DFT results

tetragonal O$_6$Sc$_2$Sr$_3$ (I4/mmm, no. 139)
functional: GGA-PBEsol
lowest optical phonon at the zone centre (negative if imaginary): 63.33 cm⁻¹
mean electronic relative permittivity: 4.093
long-wavelength refractive index (mean over directions): 2.023
birefringence (extraordinary less ordinary index): -0.012

trigonal CNb$_2$ (P$\bar{3}$m1, no. 164)
functional: HSE
lowest optical phonon at the zone centre (negative if imaginary): 165.4 cm⁻¹

hexagonal CuNi$_2$Ru (P$\bar{6}$m2, no. 187)
functional: MACE-MPA-0 (machine-learned potential)
lowest optical phonon at the zone centre (negative if imaginary): 89.37 cm⁻¹

tetragonal Cl$_4$Cu$_2$Mn (I$\bar{4}$, no. 82)
functional: PET-OMat-S (machine-learned potential)
lowest optical phonon at the zone centre (negative if imaginary): 40.26 cm⁻¹

orthorhombic BiCoSe (Pmn2$_1$, no. 31)
functional: r²SCAN
lowest optical phonon at the zone centre (negative if imaginary): 85.86 cm⁻¹

orthorhombic B$_4$InSb$_5$ (Imm2, no. 44)
functional: PET-OMat-S (machine-learned potential)
lowest optical phonon at the zone centre (negative if imaginary): 44.63 cm⁻¹

AgSnI3 (P1)
functional: GGA-PBEsol
remark: doubtful
lowest optical phonon at the zone centre (negative if imaginary): 15.67 cm⁻¹
mean electronic relative permittivity: 8.121
long-wavelength refractive index (mean over directions): 2.850

orthorhombic AlTa$_5$ (Cmmm, no. 65)
functional: EAM (force field)
remark: doubtful: it relaxed to a cell whose proportions differ from the given one's by over 8%
lowest optical phonon at the zone centre (negative if imaginary): 64.59 cm⁻¹

antifluorite Li$_2$O
functional: GGA-PBEsol
lowest optical phonon at the zone centre (negative if imaginary): 443.5 cm⁻¹

hexagonal AsBeCs (P$\bar{6}$m2, no. 187)
functional: r²SCAN
lowest optical phonon at the zone centre (negative if imaginary): 69.89 cm⁻¹
mean electronic relative permittivity: 6.593
long-wavelength refractive index (mean over directions): 2.568

orthorhombic NbNi$_8$V$_3$ (Immm, no. 71), under biaxial strain of +1% in the (001) plane
functional: CHGNet 0.3.0 (machine-learned potential)
lowest optical phonon at the zone centre (negative if imaginary): -95.94 cm⁻¹

hexagonal BaLiSn (P6$_3$/mmc, no. 194)
functional: r²SCAN
remark: doubtful: it relaxed to a cell whose proportions differ from the given one's by over 8%
lowest optical phonon at the zone centre (negative if imaginary): 36.30 cm⁻¹

cubic AlBaPt$_4$ (F$\bar{4}$3m, no. 216)
functional: PET-OMat-S (machine-learned potential)
lowest optical phonon at the zone centre (negative if imaginary): -59.67 cm⁻¹

Ba2AgAuO4 (C2/m)
functional: r²SCAN
lowest optical phonon at the zone centre (negative if imaginary): 40.12 cm⁻¹

orthorhombic Al$_4$CuPtSc$_2$ (Amm2, no. 38)
functional: PET-MAD-S 1.6 (machine-learned potential)
lowest optical phonon at the zone centre (negative if imaginary): 119.1 cm⁻¹

trigonal C$_4$Mo$_2$SiTa (P3m1, no. 156)
functional: HSE12
lowest optical phonon at the zone centre (negative if imaginary): 96.43 cm⁻¹

tetragonal Pt$_5$Rh (P4/mmm, no. 123)
functional: PET-OMat-S (machine-learned potential)
lowest optical phonon at the zone centre (negative if imaginary): 49.10 cm⁻¹

cubic Ni$_3$Rh (Pm$\bar{3}$m, no. 221)
functional: PET-OMat-S (machine-learned potential)
lowest optical phonon at the zone centre (negative if imaginary): 170.4 cm⁻¹

hexagonal ScZn$_6$Zr (P$\bar{6}$m2, no. 187)
functional: GGA-PBEsol
lowest optical phonon at the zone centre (negative if imaginary): 57.16 cm⁻¹
resistivity from phonons at 300 K (in the basal plane): 27.66 μΩ cm
resistivity from phonons at 300 K (along c): 24.60 μΩ cm
electron-phonon coupling constant λ: 0.333
electrons' mean free path at 300 K: 7.893 nm

orthorhombic RbTe$_3$V (C222$_1$, no. 20)
functional: r²SCAN
lowest optical phonon at the zone centre (negative if imaginary): 27.42 cm⁻¹

orthorhombic Au$_2$Zn (Cmc2$_1$, no. 36)
functional: PET-OMat-S (machine-learned potential)
lowest optical phonon at the zone centre (negative if imaginary): 35.12 cm⁻¹

Bi3AsS2Se4 (Cm)
functional: HSE06+D3(BJ)
lowest optical phonon at the zone centre (negative if imaginary): 28.55 cm⁻¹

rhombohedral MnMo$_4$ (R$\bar{3}$m, no. 166)
functional: PET-OMat-S (machine-learned potential)
remark: not the ground state
lowest optical phonon at the zone centre (negative if imaginary): 173.4 cm⁻¹

hexagonal BCaMg$_2$N$_3$ (P6$_3$/mmc, no. 194), under biaxial strain of -1% in the (0001) plane
functional: r²SCAN
lowest optical phonon at the zone centre (negative if imaginary): 46.13 cm⁻¹